CuAgLa2 (Fm-3m) was studied in MACE-MPA-0 (machine-learned potential), where its lowest optical phonon frequency at Γ (imaginary shown as negative) equals 50.01 1/cm.
RhPdZnAl (P4mm) (-1.5% uniaxial strain along [110]) was studied in DFT (r2SCAN), where its lowest optical phonon frequency at Γ (imaginary shown as negative) equals 119.7 1/cm.
AlGa2Sr2 (Immm) was studied in MACE-MPA-0 (machine-learned potential) (remark: doubtful: it relaxed to a cell whose proportions differ from the given one's by over 8%), where its lowest optical phonon frequency at Γ (imaginary shown as negative) equals 76.29 1/cm.
Be5MgS2Te4 (P3m1) (+1.5% uniaxial strain along [0001]) was studied in CHGNet 0.3.0+D3(BJ) (machine-learned potential), where its lowest optical phonon frequency at Γ (imaginary shown as negative) equals 16.60 1/cm.